Calculated properties

At the DFT-r2SCAN level, Y5MgRh6 in Immm, No. 71 shows a position of the reflectivity dip of 440 nm and a reflectance at the dip of 32 %.